Within r²SCAN+rVV10, Sr4SbPBr2 in P2/m is found to have a first-neighbor distance r(Sr–P) of 3.02 Å, a first-neighbor distance r(Sr–Sb) of 3.17 Å and a first-neighbor distance r(Sr–Br) of 3.31 Å.